Simulation summary

When orthorhombic Nb₁₄WRh [Cmmm] is calculated with r²SCAN, the color coordinate L* is 83, the CIELAB a* is 0.00, the colour coordinate b* is 4 and the CIE 1976 a,b chroma is 4.
We ran r²SCAN on MgZr3Tc2 [P4/mmm] and found that its color coordinate L* is 77, its CIELAB a* is 3, its colour coordinate b* is -1 and its CIE 1976 a,b chroma is 4.
When Pd3PtB [Imma] is calculated with r²SCAN, the color coordinate L* is 81, the CIELAB a* is 0.00, the colour coordinate b* is 7 and the CIE 1976 a,b chroma is 7.
We ran r²SCAN on tetragonal TiAlSb [I4/mmm] and found that its color coordinate L* is 73, its CIELAB a* is 2, its colour coordinate b* is 0.00 and its CIE 1976 a,b chroma is 2.
We ran r²SCAN on tetragonal CaPdPt₂B [P4/mmm] and found that its color coordinate L* is 80, its CIELAB a* is -6, its colour coordinate b* is 4 and its CIE 1976 a,b chroma is 7.
We ran r²SCAN on tetragonal Ti₂NbGa₄ [I4/mmm] and found that its color coordinate L* is 76, its CIELAB a* is -5, its colour coordinate b* is 3 and its CIE 1976 a,b chroma is 6.
When rhombohedral MgAg₂Zn₉ [R3̄m] is calculated with r²SCAN, the color coordinate L* is 87, the CIELAB a* is 1, the colour coordinate b* is -2 and the CIE 1976 a,b chroma is 3.
We ran r²SCAN on orthorhombic NiPtCu [Imm2] and found that its color coordinate L* is 84, its CIELAB a* is 0.00, its colour coordinate b* is 5 and its CIE 1976 a,b chroma is 5.